PET-OMAD-S (machine-learned potential) run on orthorhombic Rb2Cs2Au8As3P (C222, orthorhombic) (remark: doubtful: it relaxed to a cell whose proportions differ from the given one's by over 8%) finished: conventional cell volume (32 atoms) = 1016 Å³
r²SCAN run on orthorhombic TiV2SnO (titanium vanadium tin oxide) (Cmcm, orthorhombic) finished: cell volume V (20 atoms) = 283.8 Å³
r²SCAN run on cubic MgTi3N (magnesium titanium nitride) (Pm-3m, cubic) finished: conventional cell volume (Z = 1) = 72.95 Å³, volume per atom = 14.59 Å³
r²SCAN run on tetragonal Ca-Ti-Ir-Al compound CaTiIrAl (P4_222, tetragonal) finished: unit cell volume = 274.2 Å³, number of formula units Z = 4
GGA-PBEsol run on WRh3 (Pm-3m) finished: cell volume V = 55.60 Å³, number of formula units Z = 1
r²SCAN run on tetragonal Sr-Pb compound Sr2Pb3 (P4/mbm, tetragonal) finished: conventional cell volume (10 atoms) = 349.2 Å³
r²SCAN run on Zr2RuPd (Fm-3m) finished: volume of the unit cell = 287.1 Å³, number of formula units Z = 4
r²SCAN run on Fe4IrNiGe2 (P-4m2) (remark: doubtful: it relaxed to a cell whose proportions differ from the given one's by over 8%) finished: cell volume (Z = 1) = 98.81 Å³
vdW-DF2 run on claudetite (diarsenic trioxide) finished: unit cell volume (Z = 4) = 355.4 Å³
r²SCAN run on CsLiPbTe2 (I-4m2) finished: unit-cell volume (10 atoms) = 402.9 Å³
GGA-PBEsol run on monoclinic Cs2RbTl3I6 (cesium rubidium thallium iodide) (C2/m, monoclinic) finished: unit cell volume = 1123 Å³, number of atoms in the cell = 24
r²SCAN run on monoclinic V-Fe compound V10Fe (C2/m, monoclinic) finished: conventional cell volume = 282.8 Å³, number of atoms in the cell = 22, volume per atom = 12.85 Å³
r²SCAN+rVV10 run on tetragonal Mo-Rh-Ni compound Mo2RhNi (P4/mmm, tetragonal) finished: volume of the unit cell = 54.48 Å³, number of formula units Z = 1, volume per atom = 13.62 Å³
r²SCAN run on trigonal HfZrInN (hafnium zirconium indium nitride) (P-3m1, trigonal) finished: volume of the conventional unit cell = 136.8 Å³, number of formula units Z = 2
r²SCAN run on orthorhombic ErSi (erbium monosilicide) (Pnma, orthorhombic) finished: cell volume (8 atoms) = 166.5 Å³
RPBE run on wurtzite cadmium(II) telluride (P6_3mc, hexagonal) finished: volume of the unit cell = 149.8 Å³, number of atoms in the cell = 4, volume per atom = 37.45 Å³
PBE0 run on rhombohedral SrRuZnH6 (strontium ruthenium zinc hydride) (R3m, rhombohedral) finished: conventional cell volume (hexagonal axes) = 291.5 Å³, number of formula units Z = 3
r²SCAN run on LiCo2Sn (Fm-3m) finished: conventional cell volume = 219.0 Å³, number of atoms in the cell = 16, volume per atom = 13.69 Å³
LAK run on tetrahedrite Cu12Sb4S13 finished: volume of the unit cell = 1174 Å³, number of atoms in the cell = 58, volume per atom = 20.24 Å³
r²SCAN run on tetragonal Mg-Al-In compound MgAlIn2 (I-4m2, tetragonal) finished: conventional cell volume = 176.0 Å³, number of formula units Z = 2
r²SCAN run on orthorhombic Y-Mg-Ag compound Y2Mg3Ag5 (Amm2, orthorhombic) finished: volume of the unit cell = 441.7 Å³, number of formula units Z = 2, volume per atom = 22.09 Å³
r²SCAN run on RbLiHgTe (F-43m) finished: unit cell volume = 516.9 Å³, number of atoms in the cell = 16
r²SCAN+U+rVV10 run on MgCrC2O6 (C2/m) finished: cell volume = 450.0 Å³, number of atoms in the cell = 40
MACE-MPA-0 (machine-learned potential) run on Al5P2Bi3 (Imm2) finished: conventional cell volume (Z = 2) = 544.7 Å³